When CSi5 (P-6m2) (+1% biaxial strain in the (0001) plane) is calculated with LDA, the computed band-gap energy is 0.0 eV.

When titanium tungsten aluminum carbide (TiW3Al2C2) (P3m1) is calculated with GGA-PBEsol, the formation energy is -0.3 eV/atom.

We ran Boltzmann equation in r2SCAN on TiPN3 (C2/c) (temperature: 300, grain: 20) and found that its average lattice thermal conductivity at 300 K from the Boltzmann transport equation with r2SCAN is 19.37 W/m·K and its κ_L (r2SCAN, T = 300 K, grain size 20 nm) is 5.3 W/m·K.

When Zn2PO4 (P-1) is calculated with r²SCAN, the volume per atom is 15 Å³ per atom.